Q: What does rev-vdW-DF2 give for TaWCr2P4 (Amm2)?
A: The unit-cell volume is 220.7 Å³ and the number of atoms in the cell is 16.

Q: What does optB86b-vdW give for orthorhombic Cs2AgSeCl (Cmc2_1)?
A: The unit-cell volume (Z = 4) is 680.0 Å³.

Q: What does PBE0 give for defect chalcopyrite HgGa2S4 (I-4)?
A: The unit-cell volume is 322.4 Å³ and the number of formula units Z is 2.

Q: What does DFT (PBE) give for zinc-blende Si0.5Ge0.5?
A: The unit-cell volume is 175.2 Å³ and the number of atoms in the cell is 8.

Q: What does r²SCAN+rVV10 give for CuBO2 (R-3m)?
A: The unit-cell volume (hexagonal axes, 12 atoms) is 89.52 Å³.

Q: What does MACE-MPA-0 (machine-learned potential) give for monoclinic GeCdZn2O4 (Pm)?
A: The unit-cell volume is 109.1 Å³ and the number of formula units Z is 1.

Q: What does PET-OMat-S (machine-learned potential) give for orthorhombic Mg3P2O8 (Cmce)?
A: The unit-cell volume is 530.2 Å³ and the number of formula units Z is 4.

Q: What does GFN1-xTB (tight binding) give for GeGa2O4 (Ama2)?
A: The unit-cell volume is 437.5 Å³ and the number of atoms in the cell is 28.

Q: What does r2SCAN meta-GGA give for orthorhombic Mg3MnN4 (Pmn2_1)?
A: The unit-cell volume is 191.2 Å³ and the number of formula units Z is 2.

Q: What does r²SCAN+rVV10 give for Bi2OClF3 (P-1)?
A: The unit-cell volume (Z = 2) is 227.5 Å³.

Q: What does DFT (PBEsol) give for Cu3PS4 (Pmc21)?
A: The unit-cell volume (Z = 2) is 279.7 Å³.

Task: estimate the DFT (PBE) result for GaAlNAs (P3m1).
Answer: unit-cell volume 68.77 Å³ and number of atoms in the cell 4

Q: What does DFT (PBEsol) give for β-Th?
A: The unit-cell volume is 61.22 Å³ and the number of atoms in the cell is 2.

Task: estimate the DFT (PBEsol) result for hexagonal Lu4SnC2As (P-6m2).
Answer: unit-cell volume (8 atoms) 151.7 Å³ and volume per atom 18.97 Å³

Q: What does r²SCAN+SOC give for tetragonal SrMgTiPt2 (I-4m2)?
A: The unit-cell volume (Z = 2) is 210.2 Å³.

Task: estimate the DFT (PBE) result for HfTiB2 (R-3m).
Answer: unit-cell volume (hexagonal axes) 154.5 Å³ and number of formula units Z 3

Task: estimate the DFT (PBEsol) result for hexagonal Ti6SnGePt (P-6).
Answer: unit-cell volume 151.7 Å³, number of atoms in the cell 9 and volume per atom 16.85 Å³

Task: estimate the r2SCAN meta-GGA result for SrCu2Ga5 (Immm).
Answer: unit-cell volume 284.2 Å³ and number of atoms in the cell 16

Task: estimate the r²SCAN+SOC result for trigonal Al4B2As3Sb3 (P3m1).
Answer: unit-cell volume (Z = 1) 276.9 Å³

Task: estimate the PET-OMAD-S (machine-learned potential) result for NbTa2W3 (Cmm2).
Answer: unit-cell volume 199.3 Å³, number of formula units Z 2 and volume per atom 16.61 Å³

Q: What does SCAN give for rock-salt TlCl (Fm-3m)?
A: The unit-cell volume (8 atoms) is 261.3 Å³ and the volume per atom is 32.66 Å³.

Q: What does DFT (PBEsol) give for La2TaSbO8 (Cm)?
A: The unit-cell volume is 324.2 Å³, the number of atoms in the cell is 24 and the volume per atom is 13.51 Å³.

Q: What does r2SCAN meta-GGA give for hexagonal Mg2ZnBN3 (P6_3/mmc)?
A: The unit-cell volume (14 atoms) is 169.3 Å³.

Task: estimate the r²SCAN+D4 result for triclinic GeAsH3Br4 (P1).
Answer: unit-cell volume (9 atoms) 225.5 Å³ and volume per atom 25.05 Å³